Simulation summary

Calculations on ZrMnAs (I4/mmm) with r2SCAN yield a maximum spin moment within an atomic sphere of 3.50 μ_B and an energy difference E_non-AM − EAM between the most stable non-altermagnetic and altermagnetic orders of -19 meV per magnetic atom. With r2SCAN+U, we obtain for NaCrTiO4 (Imma) a maximum spin moment within an atomic sphere of 2.47 μ_B and an energy difference E_non-AM − EAM between the most stable non-altermagnetic and altermagnetic orders of -3.6 meV per magnetic atom. Calculations on GdAt3 (R-3) with r2SCAN+rVV10 yield a maximum spin moment within an atomic sphere of 7.03 μ_B. Calculations on Fe2SnBr8 (C2/m) with r2SCAN+U+rVV10 yield a maximum spin moment within an atomic sphere of 3.84 μ_B.